Computed values

Task: estimate the r2SCAN with HSE06 band edges result for interstitial O (O_{i}) in Ge3SiO8 (P3221, trigonal).
Answer: unpaired electrons (charge +2) 2, unpaired electrons (charge +1) 1, unpaired electrons (charge 0) 0.00, unpaired electrons (charge -1) 1 and unpaired electrons (charge -2) 0.00

Task: estimate the r2SCAN with HSE06 band edges result for a F substitutional (F_{Si}) in diamond cubic Si (Fd-3m, cubic).
Answer: unpaired electrons (charge +1) 0.00, unpaired electrons (charge 0) 1 and unpaired electrons (charge -1) 0.00

Task: estimate the r2SCAN with HSE06 band edges result for La on Ba's site in Ba2MgSi2O7 (C2/c) (remark: further charges may be stable).
Answer: unpaired electrons (charge +1) 0.00 and unpaired electrons (charge 0) 1

Task: estimate the r2SCAN+rVV10 with HSE06 band edges result for K-site Ba (Ba_{K}) in cesium potassium zirconium sulfide (CsKZrS3) (C2/c, monoclinic) (remark: further charges may be stable).
Answer: unpaired electrons (charge +1) 0.00 and unpaired electrons (charge 0) 1

Task: estimate the r2SCAN with HSE06 band edges result for an O vacancy defect (v_{O}) in double perovskite Ba2ScTaO6 (remark: further charges may be stable).
Answer: unpaired electrons (charge +2) 0.00, unpaired electrons (charge +1) 1 and unpaired electrons (charge 0) 0.00

Task: estimate the r2SCAN with HSE06 band edges result for interstitial Ta in M'-LuTaO4 (P2/c).
Answer: unpaired electrons (charge -1) 0.00

Q: What does r2SCAN+rVV10 with HSE06 band edges give for S on In's site in InGaS3 (Cmc21)?
A: The unpaired electrons (charge +1) is 0.00, the unpaired electrons (charge 0) is 1 and the unpaired electrons (charge -1) is 0.00.

Q: What does r2SCAN with HSE06 band edges give for a S-on-Cd antisite defect (S_{Cd}) in wurtz-stannite Ag2CdSiS4?
A: The unpaired electrons (charge 0) is 0.00, the unpaired electrons (charge -1) is 1 and the unpaired electrons (charge -2) is 0.00.